Simulation summary

## HfPtNiCu (space group Pmmm)
r2SCAN meta-GGA results
unit cell volume (4 atoms): 57.48 Å³
volume per atom: 14.37 Å³

## MgHg4Te5 (space group I-4)
r2SCAN+rVV10 results
unit cell volume: 689.4 Å³
number of formula units Z: 2
volume per atom: 34.47 Å³

## ZnSiP2 (space group Pna21)
r2SCAN meta-GGA results
unit cell volume (Z = 4): 303.1 Å³

## PtSnTe (space group #198)
r2SCAN meta-GGA results
unit cell volume (12 atoms): 280.3 Å³